compound  space group  case  method  remark  result
InNi2Nd2 (001) surface  I4_1/amd, no. 141  spin polarisation off  DFT (r2SCAN)  -  γ_surf 1.09 J/m2
Ga3Ir4TaY2  P-4m2, no. 115  -  DFT (r2SCAN)  -  calculated electronic band gap Eg with SOC included 0.00 eV
Na4LiCuF8  Cmmm  -  DFT (r2SCAN)  -  a-axis hole mass mh,a 28 m_e
RhZrHf2  P4/mmm, no. 123  -  SevenNet-0 (machine-learned potential)  -  C44 3.02 GPa; Voigt-Reuss-Hill Poisson ratio ν_VRH 0.466; longitudinal wave velocity of the polycrystalline aggregate 3.271 km s⁻¹; transverse acoustic velocity vT in polycrystalline form 0.821 km s⁻¹; Debye characteristic temperature from elastic data 102.8 K
YFeGe3  I4mm  -  DFT (r2SCAN)  -  μ_Y -0.05 Bohr magnetons; μ_Fe 0.80 Bohr magnetons
δ1-lithium zinc phosphate  -  calculated at 600 K  DFT (r2SCAN)  -  lattice thermal conductivity 3.3 W/m-K; lattice thermal conductivity κ_pure of isotopically pure material 3.3 W/m-K; phonon thermal conductivity κph in grains of size 100 nm 2.4 W/m-K; lattice thermal diffusivity 1.1 mm²/s; volumetric heat capacity at constant volume 3.07 MJ/(m³ K); heat-capacity-weighted anharmonic linewidth (% of frequency) 4.6
PbZr0.25Ge0.75O3/PbTiO3 on PbTiO3(001)  -  -  a dielectric-dependent hybrid + spin-orbit coupling  -  band offset VBM(PbZr0.25Ge0.75O3) − VBM(PbTiO3) -0.355 eV; calculated bandgap of PbZr0.25Ge0.75O3 3.226 eV; calculated bandgap of PbTiO3 2.467 eV
Rb2GeOSeS  C2/m, no. 12  -  r²SCAN+rVV10 shifted to the HSE06 gap  -  refractive index in the long-wavelength limit 1.86; optical permittivity ε_opt 3.46; refractive index n (λ = 589 nm) 1.91; static electronic birefringence 0.240; birefringence at 589 nm 0.279; Vd 22
In3Ni2Ba2  C2/m, no. 12  -  DFT (r2SCAN)  -  interband part of Im ε(ω) at a photon energy of 0.5 eV 58; interband part of Im ε(ω) at a photon energy of 0.75 eV 35; interband part of Im ε(ω) at a photon energy of 1 eV 24; interband part of Im ε(ω) at a photon energy of 1.25 eV 21; interband part of Im ε(ω) at a photon energy of 1.5 eV 19; interband part of Im ε(ω) at a photon energy of 2 eV 17
Ca2Ba  C2/m, no. 12  -  DFT (r2SCAN)  -  volume 50.4 A^3/atom
ZnCsSbCl6  P312, no. 149  -  PET-OMat-S (machine-learned potential)  without LO-TO splitting  highest phonon wavenumber at q = 0 (without LO–TO splitting) 247 cm⁻¹
Ni2Mn3VP6O24  P1, no. 1  -  r²SCAN+U  -  number of electrons in occupied 3p states per P atom 1.0; band center ε_3p − E_VBM of occupied P states -6.04 eV; number of electrons in occupied 2p states per O atom 5.0; band center ε_2p − E_VBM of occupied O states -3.86 eV
Hf2NbTe6  P-31c  -  r²SCAN+D3(BJ)  -  enthalpy of formation -0.79 eV/atom
IrSbS  Pca2_1, no. 29  -  DFT (r2SCAN)  -  root mean square displacement (RMSD) of Ir along the crystallographic a axis at 298 K 0.053 Å; rms vibrational amplitude of Ir in the b direction at 298 K 0.051 Å; square root of the c-axis mean-square displacement (MSD) of Ir at 298 K 0.054 Å; root mean square displacement (RMSD) of Sb along the crystallographic a axis at 298 K 0.056 Å; rms vibrational amplitude of Sb in the b direction at 298 K 0.057 Å; square root of the c-axis mean-square displacement (MSD) of Sb at 298 K 0.056 Å
CdPt2Ca2  Immm, no. 71  -  DFT (r2SCAN)  -  volume 22.3 A^3/atom
SnCdCuRb4As  Pmma, no. 51  -  DFT (r2SCAN)  -  ρ_calc 4.00 g cm⁻³; formation energy ΔEcp relative to the most competing phases 32 meV atom⁻¹; energy of cohesion 2.08 eV/atom